First-principles data

Ba3SnTe4 (space group P4/mmm) by r²SCAN and r²SCAN+rVV10 (remark: has imaginary modes) -> electronic permittivity 9.31, refractive index 3.05, birefringence 0.565, reflectance below the gap 0.256, electronic polarisability 57.0 Å³ per formula unit, highest polar longitudinal frequency 150 cm-1
Nb5Bi(130) surface (space group Cmmm), outermost layer a half-occupied layer of Nb, subsurface Nb and Nb2Bi by r2SCAN -> tensile surface stress averaged over directions 2.6 N/m